We ran r2SCAN meta-GGA on LiPdIn2 (No. 225) and found that its vibrational free energy (50 K) is 28 meV/atom, its vibrational free energy (100 K) is 22 meV/atom, its vibrational free energy (200 K) is -2 meV/atom, its vibrational free energy (298 K) is -36 meV/atom, its vibrational free energy (600 K) is -186 meV/atom and its vibrational free energy (1000 K) is -443 meV/atom.
When Li5SbO4 (P21/m) is calculated with HSE06 hybrid DFT, the computed band gap is 4.09 eV.